Simulation summary

formula	space group	method	energy above hull (E_hull) [meV per atom]	crystal binding energy relative to isolated atoms [eV per atom]	density of states at the Fermi energy [per eV per atom]	Sommerfeld parameter γ from the bare DOS at EF [mJ/(mol K²)]	ρ [g/cm^3]	formation energy with SOC [eV per atom]
RhCo2Te6	C2/m, monoclinic	r2SCAN	14	3.42	0.25	5.31	7.98	-0.247